DFT results

[DFT-LDA] VNa3Te4 in I-43m: unit cell volume = 444.4 Å³, number of formula units Z = 2
[r²SCAN] ZnNiCoHf in F-43m: unit cell volume (Z = 4) = 217.9 Å³, volume per atom = 13.62 Å³
[r²SCAN] Cu3In2Cr4Se12 in C2/m: unit cell volume (Z = 4) = 1794 Å³
[r²SCAN] Ni6PtPd3 in Pm: unit cell volume = 126.2 Å³, number of formula units Z = 1
[SevenNet-0 (machine-learned potential)] Al2Mo5 in R-3m: unit cell volume (hexagonal axes, 21 atoms) = 328.4 Å³, volume per atom = 15.64 Å³
[r²SCAN] W5B2C4 in P63/mmc: unit cell volume = 223.7 Å³, number of formula units Z = 2
[PET-MAD-S 1.6 (machine-learned potential)] Hg2CdSe3 in P3m1: unit cell volume = 176.9 Å³, number of formula units Z = 1
[GGA-PBEsol] Ag3Cu3Sc4 in Amm2: unit cell volume (Z = 2) = 340.7 Å³, volume per atom = 17.04 Å³
[HSE] Co4MoTi5 in P4/mmm: unit cell volume (10 atoms) = 133.6 Å³
[r2SCAN+U+rVV10] FeOBr in Pca21: unit cell volume = 261.0 Å³, number of atoms in the cell = 12
[GGA-PBEsol] Sc2GeS4 in C2/m: unit cell volume (14 atoms) = 292.5 Å³
[SevenNet-l3i5 (machine-learned potential)] TiSiO4 in I41/amd: unit cell volume = 239.2 Å³, number of formula units Z = 4
[PET-OMat-S (machine-learned potential)] Ni2Pt in Immm: unit cell volume = 75.27 Å³, number of atoms in the cell = 6
[r²SCAN] MoBa2N2 in I-4: unit cell volume = 1382 Å³, number of formula units Z = 8
[r²SCAN] InBAsSb in R3m: unit cell volume (hexagonal axes) = 279.0 Å³, number of atoms in the cell = 12
[DFT-LDA] graphite (C) in P63/mmc: unit cell volume (4 atoms) = 34.67 Å³, volume per atom = 8.668 Å³
[PET-MAD-S 1.6 (machine-learned potential)] Co5RuTaNb in Pmm2: unit cell volume (Z = 1) = 97.78 Å³, volume per atom = 12.22 Å³
[r²SCAN] cubic perovskite AlLaO3: unit cell volume (Z = 1) = 54.30 Å³
[GGA-PBE] CeRh3 in Pm-3m: unit cell volume = 66.92 Å³, number of formula units Z = 1
[GGA-PBEsol] Ag3In3AuSb in Pmm2: unit cell volume (8 atoms) = 168.4 Å³
[r2SCAN+D3(BJ)] CuAgZnGeS4 in I-4: unit cell volume = 313.9 Å³, number of formula units Z = 2
[r2SCAN+rVV10] UBaSi2O8 in Cmcm: unit cell volume (Z = 4) = 704.6 Å³
[r2SCAN+rVV10] IrSBr5 in P-1: unit cell volume (14 atoms) = 390.2 Å³
[MACE-MPA-0 (machine-learned potential)] beta-brass (CuZn) in Pm-3m: unit cell volume = 26.03 Å³, number of atoms in the cell = 2
[DFT-LDA] CaCdO2 in Pnma: unit cell volume = 206.7 Å³, number of atoms in the cell = 16, volume per atom = 12.92 Å³
[GGA-PBEsol] GeBiSbTe4 in C2/m: unit cell volume (Z = 4) = 829.0 Å³
[PET-OMat-S (machine-learned potential)] MoAs2 in P21: unit cell volume (Z = 2) = 103.5 Å³, volume per atom = 17.25 Å³
[HSE] RbK2Li3Cu3P3O12 in P1: unit cell volume (24 atoms) = 323.8 Å³, volume per atom = 13.49 Å³
[GGA-PBEsol] Sc2Y5LaO12 in P1: unit cell volume (20 atoms) = 284.7 Å³, volume per atom = 14.24 Å³
[r²SCAN] ZnK4P2 in R-3m: unit cell volume (hexagonal axes, 21 atoms) = 717.2 Å³
[r2SCAN+rVV10] AcTe2 in P4/nmm: unit cell volume = 206.3 Å³, number of atoms in the cell = 6
[SCAN+rVV10] AgLaTe2 in R-3m: unit cell volume (hexagonal axes) = 371.6 Å³, number of formula units Z = 3, volume per atom = 30.97 Å³